Calculated properties

Al4Au3AgLa2 [P-4m2] / r²SCAN / conventional cell volume: 208.7 Å³ / number of atoms in the cell: 10 / volume per atom: 20.87 Å³
OsCa3C [Pmmm] / r2SCAN+rVV10 / volume of the conventional unit cell: 129.4 Å³ / number of formula units Z: 1
rock-salt PbSe [Fm-3m] / SevenNet-0 (machine-learned potential) / unit cell volume: 241.0 Å³ / number of formula units Z: 4
AgTi [P4/mmm] / PET-OMat-S (machine-learned potential) / unit cell volume (Z = 1): 34.42 Å³
TaGe [F-43m] / RPBE / cell volume V: 205.8 Å³ / number of atoms in the cell: 8
Ga2BeS4 [I-4] / r²SCAN / unit cell volume (14 atoms): 269.1 Å³
TaMoV2GeSi [Pm] / r²SCAN / conventional cell volume: 174.0 Å³ / number of atoms in the cell: 12
Sb7Te [R3m] / vdW-DF-cx / cell volume (hexagonal axes): 2221 Å³ / number of atoms in the cell: 72
In2Pd3As [Cmc21] / PET-OMat-S (machine-learned potential) / volume of the conventional unit cell: 466.4 Å³ / number of atoms in the cell: 24 / volume per atom: 19.43 Å³
SnSiO4 [Imm2] / SevenNet-0+D3(BJ) (machine-learned potential) / unit cell volume (24 atoms): 508.1 Å³
InBaN [P4/nmm] / r²SCAN / unit-cell volume (Z = 2): 143.8 Å³
Nb5HfN6 [P-6m2] / GGA-PBEsol / unit cell volume (12 atoms): 126.5 Å³
δ-SnAu / r²SCAN / unit cell volume (Z = 2): 91.83 Å³
RuNbZrC [P-6m2] / GGA-PBEsol / volume of the unit cell (Z = 2): 114.1 Å³
Cd6Se5Te [P3m1] / LDA / unit cell volume (Z = 1): 333.8 Å³ / volume per atom: 27.81 Å³
PbRh6Ge [P-6m2] / SevenNet-0 (machine-learned potential) / cell volume (8 atoms): 123.2 Å³ / volume per atom: 15.40 Å³
Sr2CoO2Cl2 [I4/mmm] / r2SCAN+U / volume of the unit cell (14 atoms): 250.5 Å³ / volume per atom: 17.89 Å³
Cd2CaSr [Amm2] / BEEF-vdW / unit cell volume: 274.4 Å³ / number of formula units Z: 2 / volume per atom: 34.30 Å³
HfAl2ZnN4 [I-42m] / PET-MAD-S 1.6 (machine-learned potential) / cell volume V: 189.1 Å³ / number of formula units Z: 2 / volume per atom: 11.82 Å³
AlFr3Cl6 [P21/c] / r2SCAN+rVV10 / cell volume V (20 atoms): 686.0 Å³
CoIr3 [I4/mmm] / GGA-PBEsol / unit cell volume (8 atoms): 105.5 Å³
Ni4N [P-43m] / PET-OMat-S (machine-learned potential) / volume of the conventional unit cell (5 atoms): 53.50 Å³
GaAlAs2 [P3m1] / GGA-PBE / unit cell volume (4 atoms): 94.56 Å³
Al2Ga3N5 [Cm] / PET-OMat-S+D3(BJ) (machine-learned potential) / volume of the unit cell: 221.3 Å³ / number of formula units Z: 2 / volume per atom: 11.07 Å³
Al4InP3As2 [Imm2] / SevenNet-l3i5 (machine-learned potential) / cell volume: 459.1 Å³ / number of formula units Z: 2
VSbO4 [P21/c] / r2SCAN+rVV10 / unit-cell volume (Z = 4): 361.4 Å³
SnGe5 [P-1] / r2SCAN+rVV10 / volume of the unit cell (12 atoms): 293.3 Å³
Nd10OSe14 [I41/acd] / RPBE / conventional cell volume (200 atoms): 5344 Å³
GaSb4P2As3 [I-4m2] / LDA / unit cell volume (20 atoms): 535.1 Å³
LaCa [P4/mmm] / PET-OMAD-S (machine-learned potential) / unit cell volume (2 atoms): 75.19 Å³
ZnNb2Sc [P4/mmm] / HISS / unit cell volume (Z = 1): 72.41 Å³
dicalcium uranate [P21/c] / r²SCAN / volume of the conventional unit cell (32 atoms): 466.2 Å³